Calculations on VBr2 in P-3m1 with MACE-MPA-0+D3(BJ) (machine-learned potential) yield a volume per atom of 25.1 A^3/atom.
Calculations on MgNi5Ga2 in I4/mmm with r2SCAN yield a plasma energy ħω_p of 4.96 eV, a square root of the mean-square Fermi velocity of 4.62 ×10⁵ m/s, a product of electrical resistivity ρ and carrier mean free path λ of 9.52 ×10⁻¹⁶ Ω m², a minimum unscreened plasma frequency of 4.07 eV, a max. plasma freq. of 5.35 eV and a resistivity × MFP along the best axis of 7.99 ×10⁻¹⁶ Ω m².
With PBEsol, we obtain for B3 BeTe (ε_biax = +1.2% in the (110) plane) a total energy per atom referenced to zero strain of 2.391 meV per atom and an average in-plane stress (tensile positive) of 1.598 GPa.
With r2SCAN, we obtain for MgZnAl3 in P21/m an absorption cross section per particle volume (C_abs/V) for a small sphere immersed in water, 400 to 700 nm of 4.4 μm²/μm³ and an absorption cross section per particle volume (C_abs/V) for a small sphere immersed in water, 700 to 1350 nm of 1.4 μm²/μm³.
With r2SCAN, we obtain for Ag2TiV2S6 in C2/m a me*[010] of 2.0 m0, an electron effective mass m* parallel to the reciprocal axis a* of 2.9 m0 and an electron mass parallel to the c-axis of 5.7 m0.
Calculations on valence-band holes in Mg2Ga2Se2S3 in P-3m1 with r²SCAN + spin-orbit coupling yield a thermoelectric power (TEP) at 600 K with doping of 1e+18 per cubic centimetre of 708 μV/K, a thermoelectric power (TEP) at 600 K with doping of 1e+19 per cubic centimetre of 510 μV/K, a thermoelectric power (TEP) at 600 K with doping of 1e+20 per cubic centimetre of 313 μV/K and a thermoelectric power (TEP) at 600 K with doping of 1e+21 per cubic centimetre of 120 μV/K.
Calculations on LaCu3Au2 in P6/mmm with r2SCAN yield a ΔEf of -0.36 eV/atom.
With r²SCAN with HSE06 band edges, we obtain for substitutional P on the Si site in sinoite (Si2ON2) (at the allowed chemical potentials that minimize its formation energy) a defect formation energy E^f for a mid-gap Fermi level of 1.27 eV.
With r2SCAN, we obtain for FeCoNiPt in Pmmm a plasma energy ħω_p of 6.25 eV, a square root of the mean-square Fermi velocity of 6.15 ×10⁵ m/s, a product of electrical resistivity ρ and carrier mean free path λ of 9.73 ×10⁻¹⁶ Ω m², a minimum unscreened plasma frequency of 6.06 eV, a max. plasma freq. of 6.48 eV and a resistivity × MFP along the best axis of 8.28 ×10⁻¹⁶ Ω m².
With r2SCAN, we obtain for RDP (RbH2PO4) in I-42d a Rb 4p orbital occupancy per atom of 6.0, a mean energy of the filled rubidium 4p states measured from the valence band edge of -7.95 eV, a H 1s orbital occupancy per atom of 0.4, a mean energy of the filled hydrogen 1s states measured from the valence band edge of -7.14 eV, a P 3p orbital occupancy per atom of 1.1 and a mean energy of the filled phosphorus 3p states measured from the valence band edge of -4.70 eV.
With r2SCAN, we obtain for LiTlPdO4 in Imma an O 2p orbital occupancy per atom of 4.9 and a mean energy of the filled oxygen 2p states measured from the valence band edge of -2.86 eV.
With BEEF-vdW, we obtain for PtAl4Pb in P4/mmm a volume per atom of 21.3 A^3/atom.
With r²SCAN with HSE06 band edges, we obtain for interstitial Sb in Na3SbO3 in I-43m (in the growth that favours it most) (remark: further charges may be stable) a formation energy in the +1 charge state with the Fermi level at the valence band maximum of 1.93 eV, a formation energy in the 0 charge state with the Fermi level at the valence band maximum of 3.96 eV, a formation energy in the -1 charge state with the Fermi level at the valence band maximum of 6.42 eV and a formation energy in the -2 charge state with the Fermi level at the valence band maximum of 10.98 eV.
With r2SCAN, we obtain for AgCu3Pt2 in P3m1 a ΔEf of -0.08 eV/atom.
With r2SCAN, we obtain for a (110)-oriented surface of Sc2TcBe in Fm-3m a surface energy γ of 1.44 J m-2.
Calculations on the (001) surface of SmSF in P4/nmm (ending in S over Sm, from the bulk band edges) with r2SCAN (remark: 4f levels left out) yield a conduction band minimum below the vacuum level of 5.13 eV.
Calculations on LaNb3O6 in P6_3/mcm with HSE06 yield a calculated minimum vertical gap between the valence and conduction bands of 2.15 eV, a calculated fundamental gap including spin–orbit effects of 2.10 eV, a density ρ of 6.34 g/cm^3 and a ΔE vs. competing phases of -62 meV per atom.
Calculations on a neutral Se vacancy (site 1 of 5) in NbW3Se5Te3 in Cm (supercell of 24 atoms) with r²SCAN-L yield a DOS within ~0.4 eV of EF of 0.300 states/eV per atom.
With r2SCAN, we obtain for YAlSn in Cmcm a R(450 nm) of 54 %, a R(550 nm) of 54 %, a R(633 nm) of 55 % and a R(650 nm) of 55 %.
With MVS, we obtain for K2LuGaO4 in P2/m (remark: doubtful) a mh* (harmonic average over directions) of 1.553 m0.
Calculations on VS2 in I-42d with r2SCAN yield a compression modulus of 12 GPa.
Calculations on Ni(001) on YPO4(100) (zircon structure) with r²SCAN+rVV10 (remark: this method failed a lab check: a work of adhesion's change between two substrates) yield an ideal work of separation (W_sep) of 0.900 J m-2, an interfacial work of adhesion (bounded above by 2γ of the metal) of 0.898 J m-2 and an angle of contact of 134 °.
Calculations on ordered Hf0.5Ti0.5W2 in F-43m with r2SCAN yield a mean Hf Bader volume of 14.3 Å³, a mean Ti Bader volume of 11.1 Å³ and a mean W Bader volume of 20.2 Å³.
With r²SCAN+rVV10 with HSE06 band edges, we obtain for a Ga antisite on the Cu site in La2CuGaSe5 in Cmc2_1 (at the allowed chemical potentials that minimize its formation energy) (remark: further charges may be stable) a defect formation energy E^f for a mid-gap Fermi level of 0.16 eV.
Calculations on electrons in C4H6ClCuN10 in P2/c with HSE06 + spin-orbit coupling (remark: The electrons are so heavy that they may hop rather than move in bands, which the calculation assumes) yield a thermoelectric power (TEP) at 600 K with doping of 1e+18 per cubic centimetre of -733 μV/K, a thermoelectric power (TEP) at 600 K with doping of 1e+19 per cubic centimetre of -534 μV/K, a thermoelectric power (TEP) at 600 K with doping of 1e+20 per cubic centimetre of -336 μV/K and a thermoelectric power (TEP) at 600 K with doping of 1e+21 per cubic centimetre of -134 μV/K.
With r2SCAN, we obtain for Ba6Y2PtRu3O18 in P3m1 (remark: without LO-TO splitting) a maximum zone-center phonon frequency (no LO-TO splitting) of 799 cm⁻¹.
With r2SCAN, we obtain for Mn2HfWO8 in Cmmm (remark: not the ground state; doubtful) an effective mass of electrons of 1.56 m0.
With r2SCAN, we obtain for ordered HfNiCuIn0.5Al0.5 in P-4m2 a second-order elastic constant C11 of 255 GPa, a second-order elastic constant C12 of 81.2 GPa, a second-order elastic constant C13 of 128 GPa, a second-order elastic constant C33 of 209 GPa, a second-order elastic constant C44 of 85.9 GPa and a second-order elastic constant C66 of 38.4 GPa.
With r2SCAN, we obtain for a (10-1)-oriented surface of NbMoAs2 in P2_1/m a surface energy γ of 1.20 J m-2.
With r2SCAN, we obtain for YRu2 in Fd-3m (remark: the magnetic order is undecided) a largest atom-resolved magnetic moment of 0.20 μB, a magnetisation μ0M of 0.07 T, an absolute spin polarisation at the Fermi level of 44 % and a magnetic energy difference ΔE = E_other − EFM (lowest-energy other order) of 2 meV per magnetic atom.
With r²SCAN + spin-orbit coupling, we obtain for valence-band holes in Li2O2 in C2/m a thermoelectric power (TEP) at 300 K with doping of 1e+18 per cubic centimetre of 674 μV/K, a thermoelectric power (TEP) at 300 K with doping of 1e+19 per cubic centimetre of 476 μV/K, a thermoelectric power (TEP) at 300 K with doping of 1e+20 per cubic centimetre of 281 μV/K and a thermoelectric power (TEP) at 300 K with doping of 1e+21 per cubic centimetre of 115 μV/K.
Calculations on a neutral Zn vacancy (site 1 of 5) in HgZn5SeTe5 in Cm (supercell of 36 atoms) with HSE06 yield a calculated widest band gap in the vicinity of the Fermi level of 1.483 eV and a calculated E_gap (HOMO-LUMO) of 0.000 eV.